Simulation summary

When Cs2NaRhBr6 (P-3m1) is calculated with r2SCAN+rVV10, the CBM effective mass is 1.30 m_0. We ran r2SCAN+rVV10 on C4H4ClN3 (P21/c, #14) and found that its CBM effective mass is 12.00 m_0.